Calculated properties

Q: What does PET-OMat-S (machine-learned potential) give for BaCa2Br6 in P-31m (+1.2% uniaxial strain parallel to [0001]) (remark: without LO-TO splitting)?
A: The highest optical phonon frequency at Γ is 198 cm⁻¹.

Q: What does DFT (r2SCAN) give for PuTcF7 in P21?
A: The effective mass of electrons is 5.10 mₑ.

Q: What does DFT (r2SCAN) give for Sr2PdAuAl4 in Amm2 (remark: metallic, and in good metals electrons carry most of the heat)?
A: The Pugh's ratio B/G is 1.60, the longitudinal wave velocity is 4.43 km/s, the shear wave velocity is 2.59 km/s, the average acoustic velocity is 2.87 km/s, the Debye temperature (ΘD) is 302 K and the lower limit of lattice thermal conductivity is 0.67 W/m-K.

Q: What does r²SCAN+rVV10 give for Cu3Al (001)/titanium disilicide (010) (Fddd)?
A: The interfacial work of separation is 3.32 J m⁻², the smallest cross-interface atomic separation is 2.26 angstrom and the CPD is 0.0741 eV.

Task: estimate the DFT-PBEsol result for Ti3Mn2Fe in P4/mmm (-1.5% equibiaxial strain in (001)) (remark: without LO-TO splitting).
Answer: highest optical phonon frequency at Γ 332 cm⁻¹

Task: estimate the r²SCAN with HSE06 band edges result for IrSi on ZnO(10-10) (remark: this method failed its lab check).
Answer: Ec − EF at the interface 0.05 eV and EF − Ev at the interface 2.45 eV

Task: estimate the r²SCAN+rVV10 result for Y3MgC3 in Pmma.
Answer: plasma energy 2.51 eV, √⟨v_F²⟩ 3.97 ×10⁵ m/s, ρ0λ product 32.8 ×10⁻¹⁶ Ω m², minimum plasma frequency 1.85 eV, largest principal plasma frequency 3.20 eV and resistivity scaling figure of merit ρλ for the best axis 20.6 ×10⁻¹⁶ Ω m²

Task: estimate the DFT (r2SCAN) result for Y2IrPt3Ga4 in P-4m2.
Answer: G 31.5 GPa, elastic modulus 88.1 GPa, ν 0.40, crystal density 11.3 g/cm³, bulk modulus 147 GPa and universal anisotropy index A^U 1.4

Task: estimate the DFT (r2SCAN) result for FeNiGe4 in I4/mcm.
Answer: absorptive part of the interband relative permittivity at 0.5 eV 69, absorptive part of the interband relative permittivity at 0.75 eV 53, absorptive part of the interband relative permittivity at 1 eV 48, absorptive part of the interband relative permittivity at 1.25 eV 42, absorptive part of the interband relative permittivity at 1.5 eV 43 and absorptive part of the interband relative permittivity at 2 eV 27

Task: estimate the DFT (r2SCAN) result for Zr2Zn3Al3 in Pmmm.
Answer: zirconium 4d density of states at the Fermi energy per eV per zirconium atom 0.69, zinc 3d density of states at the Fermi energy per eV per zinc atom 0.012 and aluminum 3p density of states at the Fermi energy per eV per aluminum atom 0.16

Q: What does DFT (r2SCAN) give for TaWMo2P4 in Pmm2?
A: The D(E) averaged from about 0.2 eV below to about 0.2 eV above EF is 0.423 states/eV per atom.

Task: estimate the DFT (r2SCAN) result for Sc2VO4(AsO4) in I-4m2.
Answer: frequency ω of the strongest infrared-active mode 789 cm⁻¹, integrated intensity of the strongest infrared absorption band 4578 km/mol, IR intensity summed over all modes 12350 km/mol and ωLO,max 964 cm⁻¹

Q: What does DFT-PBEsol give for ordered In0.4Ga0.4Al0.2P in R3m?
A: The bulk modulus is 76 GPa.

Q: What does r²SCAN+U+rVV10 give for CoGa2Cl8 in C2/c?
A: The electric field gradient (EFG) Vzz at cobalt nuclei is 8.60 ×10²¹ V/m², the Co-site field-gradient asymmetry parameter is 0.26, the magnitude of CQ(Co) is 87.4 MHz, the highest Co NQR frequency is 18.6 MHz, the electric field gradient (EFG) Vzz at gallium nuclei is -5.00 ×10²¹ V/m² and the Ga-site field-gradient asymmetry parameter is 0.58.

Task: estimate the DFT (r2SCAN) result for FePt4Cu3 in P4/mmm.
Answer: average Bader volume of Fe 9.4 Å3, average Bader volume of Pt 17.2 Å3 and average Bader volume of Cu 10.2 Å3

Task: estimate the r²SCAN+rVV10 result for PbSe2 in Pa-3.
Answer: average on-site IFC (Pb) 56 N/m and average on-site IFC (Se) 88 N/m